Sc2TiIr3 (P4/mmm); r2SCAN meta-GGA; formation energy: -1.05 eV atom⁻¹